First-principles data

With r2SCAN, we obtain for KSrZrNbO$_6$ [P4/nmm] a cell volume V (20 atoms) of 272.1 Å³ and a volume per atom of 13.60 Å³.